Simulation summary

[HSE06] KPH [P1] (remark: doubtful: two programs disagree under PBEsol): cell length a = 5.088 Å, lattice parameter b = 6.000 Å
[r2SCAN+rVV10] C14H19NO4 [P2_1]: first-neighbor distance r(H–O) = 0.98 Å, first-neighbor distance r(H–N) = 1.01 Å, first-neighbor distance r(C–H) = 1.08 Å, first-neighbor distance r(C–O) = 1.22 Å, d_NN(C–C) = 1.39 Å
[r2SCAN] WSr2N3 [P-1]: √⟨u_a²⟩ of N at 298 K = 0.111 Å, b-axis RMS displacement of N at 298 K = 0.099 Å, rms displacement of N along c at 298 K = 0.100 Å
[AMSET without the carriers' screening of phonons (r2SCAN's bands fitted to HSE06's, with spin-orbit coupling)] WOBr4 [I4], temperature: 600, bands: hse06, carriers: holes, doping: 19: Seebeck coefficient calculated with AMSET at 600 K and a hole concentration of 10¹⁹ cm⁻³ = 533 uV/K, peak thermoelectric power factor (PF) for holes calculated with AMSET at 600 K = 1.3 μW/(cm K²), maximum p-type power factor along the best axis at 600 K from AMSET = 2.4 μW/(cm K²), p-type power factor anisotropy at 600 K (AMSET, best-axis peak over worst-axis value at the same doping) = 2.3, peak p-type ZT at 600 K with an assumed lattice thermal conductivity = 0.08
[r2SCAN+rVV10] Cs2SiSe2S [C2/m]: elastic stiffness C44 = 5.2 GPa, elastic stiffness C55 = 10.2 GPa, elastic stiffness C66 = 2.4 GPa, elastic stiffness C15 = 6.0 GPa, elastic stiffness C25 = -0.7 GPa, elastic stiffness C35 = -2.2 GPa
[r2SCAN with HSE06 band edges] MgSrBaSi2O7 [P2_1], Eu_Sr: ε(+/0) − E_v = 3.16 eV, donor ionization energy (+/0) = 3.14 eV
[r2SCAN+rVV10] Tl2BeI4 [P21]: ΔH_f = -0.70 eV/atom
[HSE06] ZnHg2Mg2S5 [R3m]: calculated band gap E_g = 1.49 eV
[PBEsol+D3] Mg2Li4SiGe [Cmm2], F_i^{0}, 32-atom cell, from the pure elements (remark: doubtful: it includes the strain energy of another functional's geometry): formation enthalpy = -3.68 eV
[r2SCAN+rVV10] BeSe2O5 [P-1]: energy above the convex hull = 0.0 meV per atom, cohesive energy E_c = 4.27 eV/atom, crystal density = 3.78 g/cm³
[r2SCAN] RhMg4Ge [C2/c]: average Mg Bader charge = 1.47 e, average Rh Bader charge = -3.06 e, average Ge Bader charge = -2.84 e
[r2SCAN with HSE06 band edges] HfBaN2 [P4/nmm], V_Hf: no. of unpaired e⁻ (charge +2) = 0.00, no. of unpaired e⁻ (charge +1) = 1, no. of unpaired e⁻ (charge -3) = 1, no. of unpaired e⁻ (charge -4) = 0.00